HSE06+D3 run on AgHg2GaTe4 (space group #8) finished: calculated minimum direct energy gap = 0.38 eV, calculated density = 7.20 g/cc, signed distance to the hull of all other phases (positive above) = 30 meV atom⁻¹
hybrid DFT (HSE06) run on KCaPdSb (space group Pnma) finished: calculated minimum direct energy gap = 0.82 eV
hybrid DFT (HSE06) run on CsLuS2 (space group #166) finished: calculated minimum direct energy gap = 3.76 eV
PBE0 run on cesium hexafluorozirconate (space group #164) finished: calculated minimum direct energy gap = 10.06 eV, calculated density = 4.23 g/cc, signed distance to the hull of all other phases (positive above) = -38 meV atom⁻¹
hybrid DFT (HSE06) run on HfSeS (space group #156) finished: calculated minimum direct energy gap = 2.45 eV
hybrid DFT (HSE06) run on lithium borohydride (space group #19) finished: calculated minimum direct energy gap = 7.56 eV
r²SCAN+U run on MgCoCl4 (space group #10) finished: calculated minimum direct energy gap = 3.38 eV
hybrid DFT (HSE06) run on ZnHTe (space group #156) finished: calculated minimum direct energy gap = 2.11 eV
hybrid DFT (HSE06) run on KFe2AsSe (space group #38) finished: calculated minimum direct energy gap = 1.75 eV
hybrid DFT (HSE06) run on KTlCl4 (space group I41/a) finished: calculated minimum direct energy gap = 3.65 eV
hybrid DFT (HSE06) run on Cs2Ba(O2)2 (space group #72) finished: calculated minimum direct energy gap = 4.35 eV
hybrid DFT (HSE06) run on BaAg4TeSe2 (space group P4/mmm) finished: calculated minimum direct energy gap = 0.65 eV
HSEsol run on stannite Ag2ZnGeS4 finished: calculated minimum direct energy gap = 1.68 eV, calculated density = 4.79 g/cc, signed distance to the hull of all other phases (positive above) = 29 meV atom⁻¹ [experiment: band gap = 2.5 eV (tetragonal); Ag2ZnGeS4 (tetragonal): density = 4.6799 g/cm³ (calculated from X-ray lattice parameters)]
hybrid DFT (HSE06) run on CdAu2I4 (space group I41/a) finished: calculated minimum direct energy gap = 2.75 eV
hybrid DFT (HSE06) run on Cu2TeCl6 (space group #148) finished: calculated minimum direct energy gap = 2.79 eV
hybrid DFT (HSE06) run on K2Sn2BiAs (space group #26) finished: calculated minimum direct energy gap = 0.55 eV, calculated density = 4.71 g/cc